Calculated properties

According to r2SCAN meta-GGA, Sc<sub>2</sub>FeAl<sub>8</sub> in P4/mmm has a magnetization M of 0.0 Bohr magnetons per atom.